Calculated properties

r2SCAN+U predicts that W2VMnLi4O12 (P1, triclinic) has a V–O nearest-neighbor distance of 1.68 angstrom, a W–O nearest-neighbor distance of 1.78 angstrom, a Mn–O nearest-neighbor distance of 1.91 angstrom and a Li–O nearest-neighbor distance of 1.97 angstrom.